DFT results

- Sr3Si4 in C2/c, start: r²SCAN: G₀W₀@r2SCAN excited-electron lifetime at 2 eV from one-shot GW 4.0 fs, electron λ_inel (2 eV, G₀W₀) 1.7 nm, quasihole lifetime at 2 eV from one-shot GW 5.5 fs, inelastic mean free path (IMFP) of 2 eV holes from G₀W₀ 1.3 nm, electron λ_inel (5 eV, G₀W₀) 0.6 nm
- BaPd(SO4)2 in C2/m, K on the Ba site: r2SCAN with HSE06 band edges (remark: further charges may be stable) PL FWHM (300 K, electron capture, initial charge 0) 0.61 eV
- Ca3AuSb in P21/m: r2SCAN+rVV10 density of states at the Fermi energy 0.34 per eV per atom
- BaCd in Pm-3m: r²SCAN 5p-projected electron count per Ba site in the occupied bands 6.0, centre of gravity of the occupied Ba 5p states with respect to the Fermi energy -14.25 eV, 4d-projected electron count per Cd site in the occupied bands 10, centre of gravity of the occupied Cd 4d states with respect to the Fermi energy -8.93 eV
- antiperovskite Sr3PbO in Pm-3m: HSE06 with spin-orbit coupling calculated VBM–CBM gap 0.00 eV
- mixed-valence perovskite CsAuBr3: the RPA on formation and cohesion (on r2SCAN's orbitals) random-phase-approximation (RPA) formation energy -0.99 eV/atom
- Sc2ZrZn6 in P6/mmm: r²SCAN Sc 3d PDOS at E_F (states/eV/Sc atom) 1.11, Zr 4d PDOS at E_F (states/eV/Zr atom) 1.20, Zn 3d PDOS at E_F (states/eV/Zn atom) 0.016
- CaCu2Sn2 in I4/mmm: GGA-PBEsol E_f -0.30 eV/atom
- Li2MoCl6 in R-3: HSE calculated VBM–CBM gap 1.30 eV
- SrMgSF2 in P4mm: r²SCAN largest electro-optic tensor element r_ij 1.43 pm/V, maximum n³r 8.10 pm/V, max. EO figure of merit n³r/ε_r (ε_r parallel to the field) 1.03 pm/V
- Cu7Mn11O24 in C2/m: r2SCAN+U distance to the convex hull 27 meV/atom, ρ 5.44 g/cm^3
- Li4LaCu3F12 in Im-3: r2SCAN+U La 5d PDOS at E_F (states/eV/La atom) 0.077, La 4f PDOS at E_F (states/eV/La atom) 0.016, Cu 3d PDOS at E_F (states/eV/Cu atom) 4.04, F 2p PDOS at E_F (states/eV/F atom) 0.23